Computed values

formula	space group	functional	result
tripotassium hydrogen diselenate	C2/c	DFT-r2SCAN	EFG tensor eigenvalue V_zz for H -0.35 ×10²¹ V/m²; asymmetry parameter η of the H EFG tensor 0.50; magnitude of the H quadrupole coupling constant 0.024 MHz; H NQR frequency ν_NQR (highest line) 0.021 MHz; EFG tensor eigenvalue V_zz for Se 7.11 ×10²¹ V/m²; asymmetry parameter η of the Se EFG tensor 0.11
MgZrPd2Sb2	I-42d	DFT-r2SCAN	EFG tensor eigenvalue V_zz for Mg 0.054 ×10²¹ V/m²; asymmetry parameter η of the Mg EFG tensor 0.00; magnitude of the Mg quadrupole coupling constant 0.260 MHz; Mg NQR frequency ν_NQR (highest line) 0.078 MHz; EFG tensor eigenvalue V_zz for Zr -0.105 ×10²¹ V/m²; asymmetry parameter η of the Zr EFG tensor 0.00
YHf2Cu6	P6/mmm	DFT-r2SCAN	EFG tensor eigenvalue V_zz for Cu 7.09 ×10²¹ V/m²; asymmetry parameter η of the Cu EFG tensor 0.32; magnitude of the Cu quadrupole coupling constant 37.7 MHz; Cu NQR frequency ν_NQR (highest line) 19.2 MHz
BaGa₃	P6₃/mmc	DFT-r2SCAN	EFG tensor eigenvalue V_zz for Ba -2.95 ×10²¹ V/m²; asymmetry parameter η of the Ba EFG tensor 0.00; magnitude of the Ba quadrupole coupling constant 16.8 MHz; Ba NQR frequency ν_NQR (highest line) 8.40 MHz; EFG tensor eigenvalue V_zz for Ga -1.18 ×10²¹ V/m²; asymmetry parameter η of the Ga EFG tensor 0.89
SrCaPtAg	Amm2	DFT-r2SCAN	EFG tensor eigenvalue V_zz for Sr -1.93 ×10²¹ V/m²; asymmetry parameter η of the Sr EFG tensor 0.97; magnitude of the Sr quadrupole coupling constant 14.3 MHz; Sr NQR frequency ν_NQR (highest line) 2.18 MHz; EFG tensor eigenvalue V_zz for Ca 1.42 ×10²¹ V/m²; asymmetry parameter η of the Ca EFG tensor 0.49
CuAgZn	P4/nmm	DFT-r2SCAN	EFG tensor eigenvalue V_zz for Cu 0.90 ×10²¹ V/m²; asymmetry parameter η of the Cu EFG tensor 0.00; magnitude of the Cu quadrupole coupling constant 4.76 MHz; Cu NQR frequency ν_NQR (highest line) 2.38 MHz; EFG tensor eigenvalue V_zz for Zn -0.22 ×10²¹ V/m²; asymmetry parameter η of the Zn EFG tensor 0.00
TiTa₅Ru₆	Immm	DFT-r2SCAN	EFG tensor eigenvalue V_zz for Ti 1.48 ×10²¹ V/m²; asymmetry parameter η of the Ti EFG tensor 0.61; magnitude of the Ti quadrupole coupling constant 8.85 MHz; Ti NQR frequency ν_NQR (highest line) 1.82 MHz
ZnInGaTeS₃	P1	r2SCAN+rVV10	EFG tensor eigenvalue V_zz for Te -29.1 ×10²¹ V/m²; asymmetry parameter η of the Te EFG tensor 0.46
TbCuIn	P-62m	DFT-r2SCAN	EFG tensor eigenvalue V_zz for In -6.54 ×10²¹ V/m²; asymmetry parameter η of the In EFG tensor 0.01; magnitude of the In quadrupole coupling constant 122 MHz; In NQR frequency ν_NQR (highest line) 20.3 MHz
Rh₃Se₂	C2/c	DFT-r2SCAN	EFG tensor eigenvalue V_zz for Se 7.32 ×10²¹ V/m²; asymmetry parameter η of the Se EFG tensor 0.57
Na₃Mn₂PuO₆	C2/m	r2SCAN+U	EFG tensor eigenvalue V_zz for Mn 1.75 ×10²¹ V/m²; asymmetry parameter η of the Mn EFG tensor 0.14; magnitude of the Mn quadrupole coupling constant 14.0 MHz; Mn NQR frequency ν_NQR (highest line) 4.18 MHz
Na₂CrCl₄	P2₁/c	r2SCAN+U	EFG tensor eigenvalue V_zz for Na -0.51 ×10²¹ V/m²; asymmetry parameter η of the Na EFG tensor 0.25; magnitude of the Na quadrupole coupling constant 1.28 MHz; Na NQR frequency ν_NQR (highest line) 0.646 MHz; EFG tensor eigenvalue V_zz for Cr -5.37 ×10²¹ V/m²; asymmetry parameter η of the Cr EFG tensor 0.08